DFT results

With r2SCAN + spin-orbit coupling, we obtain for monoclinic Sc4SeS5 (space group #12) a valence-band split-off energy of 0.14 eV, a spin-orbit-induced spin splitting in the valence band of 0.00 meV, a k-linear spin-splitting coefficient of the valence band of 0.00 eV Å, a CB spin splitting of 0.00 meV and a spin-splitting parameter α of the conduction band of 0.00 eV Å. Calculations on orthorhombic HgNb2O6 (space group #60) with r²SCAN yield an average volume per atom of 12.9 Å3/atom. Calculations on orthorhombic GdCuZn2 (space group #63) with r²SCAN yield a Cu quadrupolar coupling magnitude of 26.8 MHz, a Cu NQR frequency ν_NQR (highest line) of 13.5 MHz, an electric field gradient Vzz at Zn of -2.58 ×10²¹ V/m², an asymmetry parameter η of the Zn EFG tensor of 0.99, a Zn quadrupolar coupling magnitude of 7.61 MHz and a Zn NQR frequency ν_NQR (highest line) of 2.02 MHz. Calculations on rhombohedral Sb2O (space group #166) with r2SCAN+rVV10 yield a ΔEf of -0.34 eV atom⁻¹. With r²SCAN, we obtain for a (110) slab of orthorhombic La2InSi2 (space group #55) (outermost layer In, subsurface Si) an average surface stress (fxx + fyy)/2 (positive in tension) of 0.8 N/m. With r²SCAN, we obtain for ZrMnSi2 (space group Immm) a bulk modulus B0 of 134 GPa. With r2SCAN+rVV10, we obtain for amorphous Sn50In18Si18Ga14 oxide (remark: a learned potential made the glass) a Cahill-Pohl lower limit to the thermal conductivity at 300 K of 0.98 W/(m·K), a Cahill–Pohl κ_min(T → ∞) of 1.1 W/(m·K), a longitudinal sound speed cL of 5.20 km/s and a vT of 2.78 km/s. Calculations on C5H6AgNO3 (space group P21/c) with r2SCAN+rVV10 yield a hole density-of-states effective mass of 18 mₑ, an effective valence band density of states (300 K) of 2e+21 cm^-3 and an energy separation between the two highest valence bands of 0.00 eV. With r2SCAN+rVV10 with HSE06 band edges, we obtain for BaMg2P2(0001) [P-3m1] contacted by Al(111) [Fm-3m] (remark: this method failed a lab check: a barrier's change between two metals on one substrate) a Schottky barrier Φn of 0.417 eV and a Schottky barrier Φp of 1.34 eV. With r²SCAN, we obtain for tetragonal MoCrB2 (space group #119) (remark: metallic, and in good metals electrons carry most of the heat) a bulk/shear modulus ratio of 1.26, a P-wave velocity VP of 8.72 km/s, a shear-wave speed cs of 5.42 km/s, an average sound velocity of 5.97 km/s, a Debye temperature of 841 K and a minimum lattice thermal conductivity of 2.4 W/(m·K). With SevenNet-l3i5 (machine-learned potential), we obtain for rhombohedral PtIn2SnO6 (space group #146) (remark: without LO-TO splitting) a maximum zone-center phonon frequency (no LO-TO splitting) of 517 cm^-1. Calculations on tetragonal Ca2ScPt3Si4 (space group #115) with r²SCAN yield a G of 39.9 GPa, an E-modulus of 108 GPa, a transverse contraction ratio of 0.35, a D_calc of 7.45 g/cc, a hydrostatic bulk modulus of 117 GPa and a universal anisotropy of 0.16. With HSE06, we obtain for Mg on the Ga site (Mg_Ga) in monoclinic Sr5Ga6O14 (space group #14) (at (0.27, 0.09, 0.75) on a 4e lattice site) a (0/-) defect level above the top of the valence band of 0.79 eV and a (0/-) defect level below the bottom of the conduction band of 3.97 eV. With r2SCAN+rVV10 with HSE06 band edges, we obtain for a MgSb2O6(100) [P42/mnm]/KO(010) [Cmce] heterostructure a ΔEv (MgSb2O6 relative to KO) of -2.06 eV and a ΔEc (MgSb2O6 relative to KO) of -3.02 eV. With r²SCAN, we obtain for tetragonal SrMg2PtSi (space group #107) a Mg quadrupolar coupling magnitude of 3.75 MHz, a Mg NQR frequency ν_NQR (highest line) of 1.02 MHz and an asymmetry parameter η of the Si EFG tensor of 0.00. Calculations on the Ti-N pair (Ti_Hf–N_O) in zircon-type HfSiO4 with HSE06 (remark: N_O–Ti_Hf(+4) may not be converged; the host may rearrange around N_O–Ti_Hf(+4)) yield a (4+/3+) defect level above the top of the valence band of 0.86 eV and a (4+/3+) defect level below the bottom of the conduction band of 6.38 eV.